{"compound": "InGa2AlAs4", "space_group": "P-4m2", "method": "PET-OMAD-S (machine-learned potential)", "remark": "without LO-TO splitting", "maximum zone-center phonon frequency (no LO-TO splitting) [1/cm]": 359}
{"compound": "ThCoH8", "space_group": "Fm-3m", "method": "r2SCAN", "computed bandgap [eV]": 0.00}
{"compound": "thallium(I) orthovanadate (Tl3VO4)", "space_group": "P6_3", "method": "PBE", "computed minimum direct energy gap [eV]": 3.11}
{"compound": "LiCePO", "space_group": "P4/nmm", "method": "r2SCAN", "off-diagonal fraction κ_OD/κ_L at 300 K (BTE, r2SCAN) [%]": 3, "lattice thermal conductivity anisotropy κ_max/κ_min at 300 K (r2SCAN)": 3.8, "fractional four-phonon contribution to the inverse lifetime of heat-carrying phonons at 300 K from Boltzmann transport theory at the r2SCAN level [%]": 5}
{"compound": "Eu2O2Br", "space_group": "I4/mmm", "method": "PBE", "crystal density [g/cm^3]": 6.33, "decomposition energy ΔE_d (compound minus competing phases) [meV per atom]": 20, "cohesive energy E_c [eV per atom]": 5.04, "density of states at the Fermi energy [per eV per atom]": 2.03}
{"compound": "La3PdPt2Sn3", "space_group": "P-62m", "method": "PBEsol with the coupling to phonons", "Sommerfeld constant γ [mJ/(mol K²)]": 8.79}
{"compound": "Na2Ba4W2O11", "space_group": "Amm2", "method": "r2SCAN", "crystal density [g/cm^3]": 6.35, "decomposition energy ΔE_d (compound minus competing phases) [meV per atom]": -49, "cohesive energy E_c [eV per atom]": 5.80}
{"compound": "PrPt", "space_group": "Pnma", "method": "r²SCAN+rVV10", "heat of formation [eV per atom]": -1.18, "expt.": "PrPt (Cmcm): formation enthalpy -206.9 kJ/mol (298 K, high temperature calorimetry)"}